{"formula": "TiAl (101) deposited on α-silicon nitride-structured Si₃N₄ (0001)", "xc": "r2SCAN+rVV10 with HSE06 band edges", "electron Schottky barrier [eV]": 3.42}
{"formula": "ZrOs2 on AlGaSb2(001)", "xc": "r2SCAN with HSE06 band edges", "remark": "this method failed its lab check", "electron Schottky barrier [eV]": 0.46, "hole Schottky barrier [eV]": 0.39}
{"formula": "fcc Ag (110) on top of cubic Lu₂O₃ (110)", "xc": "r2SCAN+rVV10 with HSE06 band edges", "remark": "this method failed a lab check: a barrier's change between two metals on one substrate", "electron Schottky barrier [eV]": 2.53, "hole Schottky barrier [eV]": 3.19}
{"formula": "Si (110)–ZrIr₃ interface", "xc": "r2SCAN with HSE06 band edges", "remark": "this method failed its lab check", "electron Schottky barrier [eV]": 0.35, "hole Schottky barrier [eV]": 0.77}
{"formula": "Im-3m Ta(110) on Fm-3m BaO(100)", "xc": "r2SCAN+rVV10 with HSE06 band edges", "remark": "this method failed a lab check: a barrier's change between two metals on one substrate", "electron Schottky barrier [eV]": 0.0674, "hole Schottky barrier [eV]": 3.16}
{"formula": "cubic NbO (100) on top of PbFCl-type NdOCl (001)", "xc": "r2SCAN+rVV10 with HSE06 band edges", "remark": "this method failed a lab check: a barrier's change between two metals on one substrate; 4f levels left out", "electron Schottky barrier [eV]": 0.22, "hole Schottky barrier [eV]": 5.72}
{"formula": "a-Al₀.₉Nb₀.₁O₁.₆ on a 4H-SiC substrate", "xc": "r2SCAN with hybrid band edges", "remark": "a learned potential made the glass; this method failed a lab check: barrier for electrons", "electron tunneling barrier [eV]": 0.729}
{"formula": "I4/mmm TiAl3(112) on R-3m Sr2NI(10-14)", "xc": "r2SCAN+rVV10 with HSE06 band edges", "remark": "this method failed a lab check: a barrier's change between two metals on one substrate", "electron Schottky barrier [eV]": 1.07, "hole Schottky barrier [eV]": 1.73}
{"formula": "cubic LaS (100) on top of monoclinic AlGa₃N₄ (010) [wurtzite (11-20)]", "xc": "r2SCAN+rVV10 with HSE06 band edges", "remark": "this method failed a lab check: a barrier's change between two metals on one substrate", "electron Schottky barrier [eV]": 0.960, "hole Schottky barrier [eV]": 2.77}
{"formula": "Ta (110) deposited on ZrO2-terminated BaZrO₃ (001)", "xc": "r2SCAN+rVV10 with HSE06 band edges", "electron Schottky barrier [eV]": 0.832}
{"formula": "Fm-3m Au(111) on Fm-3m Li2Te(111)", "xc": "r2SCAN+rVV10 with HSE06 band edges", "remark": "this method failed a lab check: a barrier's change between two metals on one substrate", "electron Schottky barrier [eV]": 1.52, "hole Schottky barrier [eV]": 1.40}
{"formula": "monoclinic Ni₅Ge₃ (100) on top of cubic CsBr (110)", "xc": "r2SCAN+rVV10 with HSE06 band edges", "remark": "this method failed a lab check: a barrier's change between two metals on one substrate", "electron Schottky barrier [eV]": 2.53, "hole Schottky barrier [eV]": 3.04}